First-principles data

BrF2Sb (space group Pca21) by r²SCAN+D4 -> E_form -1.86 eV atom⁻¹
As2BiSr4 (space group I-42d) by r²SCAN+rVV10 -> g(EF) 0.81 per eV per atom
4H-CSi (space group P63mc), Mg_Si–F_i by HSE06 (remark: shallow levels aren't counted) -> most positive stable charge state 1 e, lowest stable charge state -3 e
Sn3Ge (space group P-4m2) by r2SCAN -> incompressibility 48 GPa
CoGaTb (space group Pnma) by r2SCAN -> first-neighbor distance r(Co–Ga) 2.54 Å, first-neighbor distance r(Tb–Co) 2.87 Å
Cmce Ga(111) deposited on F-43m ZnTe(110) by r²SCAN+rVV10 (remark: this method failed a lab check: work of separation) -> W_sep 0.713 J/m²
YRu2P2 (space group I4/mmm) by HSEsol -> density of states within about 0.2 eV of the Fermi energy 0.266 states/eV per atom
Ba2EuTe3 (space group P-3m1) by r²SCAN+rVV10 -> Eu magnetic moment 6.91 μ_B
Bi2O9W2 (space group Pbcn), V_Bi defect, in the growth that favours it most by r²SCAN with HSE06 band edges (remark: further charges may be stable) -> defect formation energy of the +2 charge state for EF at the valence band edge 2.07 eV, defect formation energy of the +1 charge state for EF at the valence band edge 2.97 eV, defect formation energy of the 0 charge state for EF at the valence band edge 4.70 eV, defect formation energy of the -1 charge state for EF at the valence band edge 6.25 eV, defect formation energy of the -3 charge state for EF at the valence band edge 8.13 eV
Br2Cl4In2Zr (space group C2/m) by HSE06 -> calculated direct band gap 3.28 eV, calculated fundamental gap including spin–orbit effects 3.05 eV
Ge2Mn3SiTi3 (space group P-62m) by r2SCAN -> d ln μ/d ln V of the magnetic moment μ 1.32, bulk modulus of elasticity 119 GPa
CuLaO8W2 (space group P-1) by r2SCAN -> static dielectric constant 14.9
H3O8VY3 (space group P21/m), (10-1) surface plane, terminated by Y over O3H2 by r²SCAN+U -> local moment on the vanadium atoms nearest the surface 0.73 μ_B
Nb2Ni3Si (space group R-3m) by r²SCAN + SOC -> spin magnetization 0.42 T
MgMnRbTe3 (space group P21/m) by r²SCAN+rVV10 -> calculated energy band gap 0.33 eV
BaGa4Ir2Rh (space group R-3m) by r2SCAN -> mean atomic volume 18.7 Å3/atom
AgAu5Pt2 (space group I4/mmm) by LDA -> E_form 0.01 eV atom⁻¹
Cu6TiVSe8 (space group P-4m2) by r2SCAN -> incompressibility 36 GPa
Bi2PtSr6 (space group P-62m) by r²SCAN+rVV10 -> net spin moment with SOC 0.83 μB per formula unit
CuIr7 (space group Fm-3m), -2% biaxial strain in the (001) plane by OFR2 -> calculated energy band gap 0.00 eV
Ta2GaGe (space group P63/mmc) by SOGGA -> mean atomic volume 17.5 Å3/atom
Ca2GaIrO6 (space group C2/m), +1.5% biaxial strain in the (010) plane, other dimensions held by PBEsol -> net spin moment 0.17 Bohr magnetons per atom
CuS7SiY3 (space group P63), (11-20) surface plane, terminated by Y (out of YS) over Y, S (out of YS) and S, from the bulk band edges by r2SCAN -> surface electron affinity χ 2.21 eV
Ag2Hf (space group P4/nmm), at 5 GPa by PET-OMat-S (machine-learned potential) -> lowest zone-centre optic mode frequency (negative when imaginary) 62.76 cm⁻¹